formula & symmetry & theory & result \\
\hline
hexagonal gallium monotelluride & P63/mmc & r2SCAN+D4 & conventional cell volume 245.3 Å³; number of formula units Z 4 \\
barium titanium selenide (BaTiSe3) & P4mm & r2SCAN+D3(BJ) & conventional cell volume 128.1 Å³; number of formula units Z 1; volume per atom 25.62 Å³ \\
Ce3BiGe4O16 & C2 & r²SCAN & conventional cell volume (48 atoms) 578.4 Å³ \\
rock-salt zirconium(III) nitride & - & r²SCAN & conventional cell volume (Z = 4) 96.56 Å³; volume per atom 12.07 Å³ \\